Calculated properties

Q: What does r²SCAN+rVV10 give for Mg3Al2Si3O12 (Ia-3d)?
A: The volume of the conventional unit cell (160 atoms) is 1491 Å³.

Task: estimate the r²SCAN result for CdNiO2 (R-3m).
Answer: volume of the conventional unit cell (hexagonal axes) 131.3 Å³ and number of formula units Z 3

Q: What does optB88-vdW give for MoSeTe (P6$_3$mc, hexagonal)?
A: The volume of the conventional unit cell (Z = 2) is 146.0 Å³.

Q: What does GGA-PBEsol give for CuGa (P-6m2)?
A: The volume of the conventional unit cell (2 atoms) is 26.82 Å³.

Q: What does GGA-PBEsol give for YSn$_2$ (I4$_1$/amd, tetragonal)?
A: The volume of the conventional unit cell is 606.7 Å³ and the number of formula units Z is 8.

Task: estimate the r²SCAN result for LiMgLa$_2$Co$_2$Si$_4$ (C222, orthorhombic).
Answer: volume of the conventional unit cell 365.2 Å³, number of atoms in the cell 20 and volume per atom 18.26 Å³

Q: What does r²SCAN give for Sr$_3$Pt$_3$Zn$_2$ (Cmcm, orthorhombic)?
A: The volume of the conventional unit cell (32 atoms) is 739.2 Å³.

Task: estimate the r²SCAN+rVV10 result for Y$_3$Ge$_5$Br (Cmcm, orthorhombic).
Answer: volume of the conventional unit cell (36 atoms) 785.5 Å³ and volume per atom 21.82 Å³

Task: estimate the HSE06 result for YAsV$_2$O$_8$ (I$\bar{4}$m2, tetragonal).
Answer: volume of the conventional unit cell 302.3 Å³ and number of atoms in the cell 24

Task: estimate the r²SCAN result for Hf$_2$Al$_3$Ge$_2$ (C2/m, monoclinic).
Answer: volume of the conventional unit cell (14 atoms) 240.9 Å³

Task: estimate the r²SCAN+rVV10 result for Cs$_2$GeO$_2$Se (P2$_1$/m, monoclinic).
Answer: volume of the conventional unit cell 704.2 Å³ and number of atoms in the cell 24

Task: estimate the r²SCAN+rVV10 result for C5H4OS3 (P21/c).
Answer: volume of the conventional unit cell (52 atoms) 627.6 Å³

Q: What does GGA-PBEsol give for Na4Ag4SeSTe2 (I4mm)?
A: The volume of the conventional unit cell is 540.3 Å³ and the number of formula units Z is 2.

Task: estimate the GGA-PBEsol result for Mg2IrSn (P63/mmc).
Answer: volume of the conventional unit cell 151.9 Å³ and number of atoms in the cell 8

Task: estimate the GGA-PBEsol result for SrV$_2$O$_4$ (Cmcm, orthorhombic).
Answer: volume of the conventional unit cell (Z = 4) 304.5 Å³

Task: estimate the GGA-PBE result for Al2Ta4O13 (C2/m).
Answer: volume of the conventional unit cell 489.4 Å³, number of formula units Z 2 and volume per atom 12.88 Å³

Q: What does LDA give for TiPdNi2Si4 (Pm)?
A: The volume of the conventional unit cell is 105.1 Å³, the number of atoms in the cell is 8 and the volume per atom is 13.13 Å³.

Q: What does MACE-MPA-0 (machine-learned potential) give for HfZrCSb (P$\bar{3}$m1, trigonal)?
A: The volume of the conventional unit cell (Z = 2) is 140.4 Å³.

Task: estimate the GGA-PBEsol result for Ca2Y3Ge3 (P63/mcm).
Answer: volume of the conventional unit cell 399.7 Å³, number of atoms in the cell 16 and volume per atom 24.98 Å³

Q: What does r²SCAN+U give for Ca$_{15}$NiIr$_4$O$_{24}$ (C2, monoclinic)?
A: The volume of the conventional unit cell (Z = 2) is 1105 Å³ and the volume per atom is 12.56 Å³.

Task: estimate the EAM (force field) result for Co$_2$AgAl (P3m1, trigonal).
Answer: volume of the conventional unit cell 56.09 Å³ and number of formula units Z 1

Task: estimate the r²SCAN result for Y2IrPtC (P4/mmm).
Answer: volume of the conventional unit cell 93.85 Å³, number of atoms in the cell 5 and volume per atom 18.77 Å³

Task: estimate the GGA-PBE result for GeTa$_2$O$_7$ (Cc, monoclinic).
Answer: volume of the conventional unit cell 515.6 Å³ and number of atoms in the cell 40

Task: estimate the r²SCAN+SOC result for NaAg$_2$YCl$_6$ (R$\bar{3}$, rhombohedral).
Answer: volume of the conventional unit cell (hexagonal axes) 780.3 Å³ and number of atoms in the cell 30